Simulation summary

r²SCAN+rVV10 with HSE06 band edges run on orthorhombic SrY2O4 (001)/cubic BeS (110) stack finished: valence band discontinuity ΔE_v (positive if higher in the film) = -0.41 eV, conduction band discontinuity ΔE_c (positive if higher in the film) = 0.81 eV
r²SCAN+rVV10 with HSE06 band edges run on cubic Ca3BiN (110)/rhombohedral GeTe (11-20) stack finished: valence band discontinuity ΔE_v (positive if higher in the film) = 0.62 eV, conduction band discontinuity ΔE_c (positive if higher in the film) = 0.62 eV
r²SCAN+rVV10 with HSE06 band edges run on monoclinic NiPS3 (001)/rhombohedral La4Ti3O12 (0001) stack finished: valence band discontinuity ΔE_v (positive if higher in the film) = -0.23 eV, conduction band discontinuity ΔE_c (positive if higher in the film) = -1.74 eV
r²SCAN+rVV10 with HSE06 band edges run on Pnma PrScO3(100) on Fm-3m CeO2(110) (remark: 4f levels left out) finished: valence band discontinuity ΔE_v (positive if higher in the film) = 0.357 eV, conduction band discontinuity ΔE_c (positive if higher in the film) = 2.95 eV